Computed values

AgBiO2 (space group Pca21) by HSE06 with spin-orbit coupling → HSE06+SOC band gap 1.82 eV, valence-band-edge spin splitting calculated with HSE06 3 meV, linear-in-k spin-splitting parameter of the valence band edge from HSE06 0.02 eV Å, relative weight of the Rashba component in the HSE06 valence-band-edge spin texture 0.00 %, CB-edge spin splitting Δc from HSE06 105 meV, HSE06 k-linear spin-splitting coefficient at the CBM 0.91 eV Å